Calculated properties

DFT-r2SCAN run on tetragonal SnIn2Te4 in No. 119 finished: volume of the conventional unit cell = 451.9 Å³, number of atoms in the cell = 14
DFT (LDA) run on BiSeCl in P21/m finished: unit cell volume = 167.0 Å³, number of formula units Z = 2
r²SCAN+rVV10 run on tetragonal ScCo3Al2 in No. 123 finished: unit cell volume = 74.07 Å³, number of formula units Z = 1
r²SCAN+rVV10 run on orthorhombic KAg2AsSe4 in No. 23 finished: unit-cell volume = 419.7 Å³, number of atoms in the cell = 16, volume per atom = 26.23 Å³
PBE+D3(BJ) run on NbWS4 in P-6m2 finished: unit-cell volume = 108.3 Å³, number of atoms in the cell = 6
DFT-r2SCAN run on orthorhombic BiCuPtS2 in No. 36 finished: unit cell volume (Z = 4) = 399.6 Å³
PBE+D3(BJ) run on trigonal PbBi4Te7 in No. 164 finished: unit cell volume = 404.1 Å³, number of formula units Z = 1
PET-MAD-S 1.6 (machine-learned potential) run on tetragonal In4Cl3Br in No. 123 finished: volume of the conventional unit cell = 229.0 Å³, number of atoms in the cell = 8